formula, symmetry, case, method, remark, result
La2MgMnO6, C2/m, -, r2SCAN+U shifted to the HSE06 gap, -, "direct absorption onset at α = 1 μm⁻¹ 4.38 eV; computed optical absorption onset relative to E_g 0.30 eV; direct absorption onset at α = 10 μm⁻¹ 4.55 eV; linear absorption coefficient (direct transitions, 589 nm) 0.00 per μm; maximum theoretical PV efficiency for a 0.5-micrometer-thick absorber (direct absorption only) 0.0 %"
amorphous Si55K30P15 oxide, -, -, r2SCAN+rVV10, a learned potential made the glass; this method failed its lab check; its conductivities tend to be low, Allen–Feldman thermal conductivity κ_AF at T = 600 K 0.690 W/m-K
Br4F2K2Nb, C2/m, -, r2SCAN+rVV10, -, principal component of the electric field gradient at the potassium site -0.27 ×10²¹ V/m²; EFG asymmetry parameter η at the K site 0.39; K quadrupolar coupling constant C_Q (absolute value) 0.399 MHz; highest nuclear quadrupole resonance frequency of potassium 0.205 MHz; principal component of the electric field gradient at the niobium site -6.50 ×10²¹ V/m²; EFG asymmetry parameter η at the Nb site 0.06
La4Ru2Sn, Cc, -, DFT (r2SCAN), -, NN La–Ru separation 2.53 Å; NN Ru–Sn separation 2.85 Å
C3N6Sc2, C2/m, -, PET-MAD-S 1.6 (machine-learned potential), -, V/N 11 Å³/atom
MgSe14Si2Y6, P3, -, DFT (r2SCAN), -, enthalpy of formation -1.7 eV/atom
Mg2Ag, P-62m, -, DFT (r2SCAN), -, plasma energy ħω_p 6.22 eV; rms Fermi velocity ⟨v_F²⟩^(1/2) 9.68 ×10⁵ m/s; ρ·λ 13.1 ×10⁻¹⁶ Ω m²; minimum plasma energy ħω_p 5.56 eV; maximum plasma frequency 6.53 eV; resistivity–mean free path product along the best axis 12.5 ×10⁻¹⁶ Ω m²
AgCa6Pd, I4/mmm, -, DFT (r2SCAN), -, principal component of the electric field gradient at the silver site -1.22 ×10²¹ V/m²; EFG asymmetry parameter η at the Ag site 0.00
F2O9Sr2Ti4, C2/m, T/K = 300, DFT (r2SCAN), -, phonon frequency below which 50% of the heat is carried 75 cm^-1; phonon frequency below which 90% of the heat is carried 390 cm^-1
Ba2GaGeN, P21/m, V_Ga center, r2SCAN+rVV10 with HSE06 band edges, further charges may be stable, (+3/+2) thermodynamic transition level above the valence band edge 0.11 eV; (+3/+2) thermodynamic transition level below the conduction band edge 0.27 eV; (+2/+1) thermodynamic transition level above the valence band edge 0.30 eV; (+2/+1) thermodynamic transition level below the conduction band edge 0.08 eV
CsFeInF6, C2, -, r2SCAN+U, -, hole effective mass along a 45 m_e
In3IrLa3Si2, P-62m, -, DFT (r2SCAN), -, compression modulus 81 GPa